First-principles data

Calculations on IrInGa in P-62m with r2SCAN yield an ε1 at 633 nm of -4.9 and an Im(ε) at 633 nm of 20.
Calculations on SrCaLa2S4 in P2/m with r2SCAN+rVV10 yield an ε1 at 633 nm of 1.5 and an Im(ε) at 633 nm of 1.6.
With r2SCAN, we obtain for WPdPt6 in P4/mmm an ε1 at 633 nm of -19 and an Im(ε) at 633 nm of 38.
With r2SCAN, we obtain for Hg3Tl in Pm-3m an ε1 at 633 nm of 1.3 and an Im(ε) at 633 nm of 9.4.
With r2SCAN, we obtain for Sr2RuPdN in P4/mmm an ε1 at 633 nm of -3.9 and an Im(ε) at 633 nm of 7.8.
Calculations on Ba3Ag2Zn4 in C2/m with r2SCAN yield an ε1 at 633 nm of -11 and an Im(ε) at 633 nm of 9.4.
Calculations on Sc5Co4Si10 in P4/mbm with r2SCAN yield an ε1 at 633 nm of 2.0 and an Im(ε) at 633 nm of 19.
Calculations on Au5AlSn2 in C2/m with r2SCAN yield an ε1 at 633 nm of -23 and an Im(ε) at 633 nm of 19.
With r2SCAN, we obtain for La3Ir2Cu4 in C2/m an ε1 at 633 nm of 3.6 and an Im(ε) at 633 nm of 25.
Calculations on CaLaRh2Ga4 in Amm2 with r2SCAN yield an ε1 at 633 nm of -2.2 and an Im(ε) at 633 nm of 14.
Calculations on Y6WTe2 in P-62m with r2SCAN+rVV10 yield an ε1 at 633 nm of -4.9 and an Im(ε) at 633 nm of 20.
With r2SCAN, we obtain for BaMg2PdZn in P4/mmm an ε1 at 633 nm of 4.5 and an Im(ε) at 633 nm of 13.